{"formula": "delafossite silver chromite", "sg": "No. 166", "xc": "r2SCAN+U", "bulk/shear modulus ratio": 3.27, "compressional wave velocity [km/s]": 5.87, "transverse sound velocity [km/s]": 2.74, "average sound velocity [km/s]": 3.08, "Debye characteristic temperature [K]": 401, "minimum lattice contribution to the thermal conductivity [W/m-K]": 1.2}